Compound & Symmetry & Method & Remark & Result \\
\hline
Sm4EuNi3C & Cmcm & r2SCAN & 4f moments left out; the magnetic order is undecided & total spin moment 7.97 μB/formula unit \\
V$_{2}$Au$_{3}$Zn & P4/mmm & LDA & - & net magnetic moment 0.00 μB/formula unit \\